Simulation summary

Calculations on rhombohedral Sn₂Se₃ (#166) with rVV10 yield a formation energy of -0.34 eV/atom.

With r²SCAN, we obtain for orthorhombic Mo₂Na₂O₇ (#64) (at 300 K) a median speed (heat carriers along the worst direction) of 1.6 km/s and a median lifetime (heat carriers along the worst direction) of 4.8 ps.

With r²SCAN, we obtain for ilmenite-type VCuO₃ (#148) a rms displacement at 298 K (Cu, c) of 0.100 Å, a rms displacement at 298 K (Cu, perpendicular to c) of 0.090 Å, a rms displacement at 298 K (V, c) of 0.074 Å, a rms displacement at 298 K (V, perpendicular to c) of 0.072 Å, a rms displacement at 298 K (O, c) of 0.090 Å and a rms displacement at 298 K (O, perpendicular to c) of 0.080 Å.

With r2SCAN+D3(BJ), we obtain for monoclinic SnMoZrS₆ (#8) a formation energy of -0.98 eV/atom.

With r²SCAN, we obtain for the 121Sb Mössbauer spectrum of tetragonal AlMoSb (#107) an isomer shift against InSb (Sb) of 1.81 mm/s, a quadrupole coupling (Sb) of 0.46 mm/s, a field gradient Vzz (Sb) of -1.05 ×10²¹ V/m² and a field gradient's asymmetry (Sb) of 0.00.

Calculations on neutral V_{Te} in trigonal Bi₂Pb₂Te₅ (#164) with r2SCAN+rVV10 yield a change of the net moment by a vacancy of 0.00 μB.

Calculations on monoclinic AuAsO₄ (#15) with r²SCAN yield an elastic constant (C46) of 1.9 GPa.

Calculations on Ti5Ni7 (P-3m1) with GGA-PBEsol yield a density of states within about 0.4 eV of the Fermi level of 1.248 states/eV per atom.

With PBEsol+U, we obtain for triclinic MnSb₂F₁₂ (#2) a strongest infrared line of 551 cm-1, a strongest infrared line's intensity of 407 km/mol, a total infrared intensity of 2808 km/mol and a highest polar longitudinal frequency of 693 cm-1.

Calculations on conduction electrons in orthorhombic Pt₂ScSi (#63) with r2SCAN with spin–orbit coupling (remark: The undoped crystal's own electrons and holes change the coefficient by 10 μV/K or more up to 10²¹ per cm³ at 300 K, up to 10²¹ at 600 K and up to 10²¹ at 900 K, and the second set's often at heavier doping and lower temperature too. Those values, of which some even have their sign reversed, hang on the overlap, and on giving electrons and holes the same relaxation time) yield a Seebeck coefficient at 900 K (doping 1e+18 per cm³) of 7 μV/K, a Seebeck coefficient at 900 K (doping 1e+19 per cm³) of 7 μV/K, a Seebeck coefficient at 900 K (doping 1e+20 per cm³) of 7 μV/K and a Seebeck coefficient at 900 K (doping 1e+21 per cm³) of 7 μV/K.

With r2SCAN+rVV10, we obtain for Cs2PaNpSe6 (Fm-3m) an electrons per atom (filled shells, Cs 5p) of 6.0, a band centre from the Fermi level (filled shells, Cs 5p) of -7.61 eV, an electrons per atom (filled shells, Pa 6d) of 2.9, an electrons per atom (filled shells, Pa 5f) of 1.8, a band centre from the Fermi level (filled shells, Pa 5f) of -1.26 eV and an electrons per atom (filled shells, Np 6d) of 2.5.

With r2SCAN with spin–orbit coupling, we obtain for hexagonal FeTi₆Sb₂ (#189) a spin magnetisation of 0.06 T.